| formula | symmetry | functional | result |
|---|---|---|---|
| Mg2Cd2HgS5 | R3m | PET-MAD-S 1.6 (machine-learned potential) | unit cell volume (hexagonal axes) 733.7 Å³; number of formula units Z 3 |
| V5NiGe2 | I4/mcm | DFT (r2SCAN) | unit cell volume 427.5 Å³; number of formula units Z 4 |
| In3SbS4 | I-43m | AM05 | unit cell volume (16 atoms) 436.2 Å³ |
| ZrS2 | P-3m1 | r²SCAN+rVV10 | unit cell volume 68.52 Å³; number of atoms in the cell 3 |
| BeGeAs2 | P3m1 | PET-OMAD-S (machine-learned potential) | unit cell volume 78.75 Å³; number of formula units Z 1 |
| wurtzite BeO | - | hybrid DFT (HSE06) | unit cell volume 27.30 Å³; number of formula units Z 2 |
| CuPtNiAl3 | P4mm | vdW-DF3-opt2 | unit cell volume 78.90 Å³; number of formula units Z 1 |
| soluble anhydrite (CaSO4) | P6_422 | DFT (PBE) | unit cell volume (18 atoms) 274.7 Å³ |